[AM05] CaCu5-type LaNi₅: Ni spin moment = 0.32 Bohr magnetons